spinel ZnCr₂O₄ by HSE06 hybrid DFT (remark: the highest of several) => long-wavelength LO phonon frequency ω_LO 721 1/cm